Computed values

| crystal | space group | theory | remark | result |
|---|---|---|---|---|
| LiRhPtBi | F-43m | MACE-MPA-0 (machine-learned potential) | - | conventional cell volume 271.6 Å³; number of atoms in the cell 16; volume per atom 16.98 Å³ |
| TlSe-type InTe2Tl | - | r2SCAN+rVV10 | - | cell volume (Z = 4) 524.6 Å³; volume per atom 32.79 Å³ |
| GaPd5Sn | P4/mmm | PBEsol | - | volume of the unit cell 111.2 Å³; number of atoms in the cell 7 |
| BN2Na3 | P2_1/c | r2SCAN | - | volume of the unit cell (Z = 4) 326.4 Å³; volume per atom 13.60 Å³ |
| CaAl2Bi2 | R-3m | SevenNet-0 (machine-learned potential) | - | unit-cell volume (hexagonal axes) 471.9 Å³; number of formula units Z 3 |
| Mg3SnY4 | R-3m | r2SCAN | - | volume of the conventional unit cell (hexagonal axes, Z = 3) 645.0 Å³ |
| S3TeZn4 | R3m | LDA | - | cell volume (hexagonal axes) 495.6 Å³; number of atoms in the cell 24 |
| N8Pb3Si3 | P-6 | MACE-MPA-0+D3(BJ) (machine-learned potential) | - | conventional cell volume (14 atoms) 192.5 Å³; volume per atom 13.75 Å³ |
| BaIrO2 | Cmcm | r2SCAN | - | conventional cell volume 275.9 Å³; number of atoms in the cell 16; volume per atom 17.25 Å³ |
| KSeO2Cl | P21/m | PBEsol | - | volume of the unit cell 225.8 Å³; number of formula units Z 2 |
| Ac2AuSi | Amm2 | r2SCAN | - | unit cell volume (8 atoms) 242.5 Å³ |
| LiBiF4 | I41/amd | SevenNet-l3i5 (machine-learned potential) | - | unit cell volume (24 atoms) 325.6 Å³; volume per atom 13.56 Å³ |
| CuLaTe | P-6m2 | PET-OMat-S (machine-learned potential) | - | volume of the conventional unit cell 73.77 Å³; number of atoms in the cell 3 |
| BIn6 | Pm | r2SCAN | - | unit cell volume 1850 Å³; number of formula units Z 11 |
| 3C-SiC | F-43m | MACE-MPA-0 (machine-learned potential) | - | cell volume V 84.40 Å³; number of atoms in the cell 8 |
| AlCuGaLiSe4 | I-4 | HSE06 | - | unit-cell volume 358.3 Å³; number of atoms in the cell 16 |
| PS4Tl3 | Pnma | LDA | - | unit-cell volume (32 atoms) 781.8 Å³ |
| CdCo2P2 | I4/mmm | r2SCAN | - | volume of the unit cell 132.0 Å³; number of atoms in the cell 10 |
| NNb | Fm-3m | r2SCAN | - | unit cell volume (Z = 4) 85.82 Å³ |
| PSnSr | P4/nmm | PBEsol | - | cell volume 166.2 Å³; number of formula units Z 2 |
| Zn3In | R-3m | GAM | doubtful: it relaxed to a cell whose proportions differ from the given one's by over 8% | conventional cell volume (hexagonal axes, Z = 3) 226.7 Å³; volume per atom 18.89 Å³ |
| CaCu5-type LaNi5 | P6/mmm | PET-OMat-S (machine-learned potential) | - | cell volume 85.21 Å³; number of formula units Z 1 |
| AgAu2Sn | Fm-3m | r2SCAN | - | cell volume V 308.5 Å³; number of formula units Z 4 |
| InAsO3 | R3m | r2SCAN | - | cell volume V (hexagonal axes, 15 atoms) 234.4 Å³; volume per atom 15.63 Å³ |
| YSc2In9 | P4/mmm | r2SCAN | - | cell volume 280.0 Å³; number of atoms in the cell 12; volume per atom 23.33 Å³ |
| Pd2Pt6Ru | Immm | r2SCAN | doubtful: the cells may be in different spin or electronic states, so their differences needn't come from the stated change | unit cell volume (Z = 2) 270.8 Å³ |
| GeHfMg2O6 | Cm | PBEsol | - | unit cell volume 218.9 Å³; number of formula units Z 2; volume per atom 10.94 Å³ |
| Al3In4P2Sb5 | R3m | HSE06 | - | unit cell volume (hexagonal axes) 1251 Å³; number of atoms in the cell 42 |
| CaCuSb | P4/nmm | SevenNet-l3i5 (machine-learned potential) | - | unit cell volume (6 atoms) 140.0 Å³; volume per atom 23.33 Å³ |
| GaAlN2 | R-3m | MACE-MPA-0 (machine-learned potential) | - | unit-cell volume (hexagonal axes) 109.2 Å³; number of formula units Z 3 |
| Mn2SbBr | P-3m1 | r2SCAN+U+rVV10 | - | unit cell volume 204.6 Å³; number of formula units Z 2 |
| CoSiTi | Pnma | PBE | - | volume of the unit cell 156.3 Å³; number of atoms in the cell 12 |